First-principles data

| formula | symmetry | functional | result |
|---|---|---|---|
| Y2C electride | R-3m | r2SCAN+rVV10 | unit-cell volume (hexagonal axes) 206.7 Å³; number of formula units Z 3 |
| Pb2ZnSeTe2 | I4/mmm | DFT-LDA | unit-cell volume 339.9 Å³; number of formula units Z 2; volume per atom 28.33 Å³ |
| HfTa2Te6 | C2/m | r2SCAN+rVV10 | unit-cell volume 508.5 Å³; number of formula units Z 2 |
| Hf2BeP2 | No. 194 | r2SCAN meta-GGA | unit-cell volume 150.7 Å³; number of formula units Z 2 |